{"formula": "Sr2NiZnN", "sg": "P4/mmm", "xc": "HSE06 hybrid DFT", "DOS near E_F (about ±0.4 eV) [states/eV per atom]": 0.582}
{"formula": "RuSn2", "sg": "I4/mcm", "case": "substitutional W on the Sn site (W_Sn), 25% W-doped", "xc": "TM", "DOS near E_F (about ±0.4 eV) [states/eV per atom]": 0.596}
{"formula": "Nb10PbSi", "sg": "C2/m", "xc": "r2SCAN meta-GGA", "DOS near E_F (about ±0.4 eV) [states/eV per atom]": 0.827}
{"formula": "Ta5Si", "sg": "P2/m", "xc": "rev-vdW-DF2", "DOS near E_F (about ±0.4 eV) [states/eV per atom]": 0.806}